Calculated properties

Formula & Symmetry & Method & Result \\
\hline
La$_{2}$TiO$_{5}$(001) [Pnma] on CuGaSe$_{2}$(110) [I$\bar{4}$2d] & - & r2SCAN+rVV10 & work of separation 1.17 J/m^2; shortest interatomic distance across the interface 1.83 Å; dipole-induced potential shift at the interface -2.03 eV \\
ClKMoO$_{5}$P & P4/nmm & r2SCAN+U & mass density 3.05 g/cm³; E$_{compound}$ − E$_{competing}$ phases -5 meV per atom \\
MgIrGe2 & Cmcm & DFT (r2SCAN) & K$_{0}$ 125 GPa \\
GeO$_{2}$(110) [P4$_{2}$/mnm] on BaTiO$_{3}$(11$\bar{2}$0) [R3m] & - & r2SCAN+rVV10 & work of separation 0.724 J/m^2; shortest interatomic distance across the interface 1.77 Å; dipole-induced potential shift at the interface 1.88 eV \\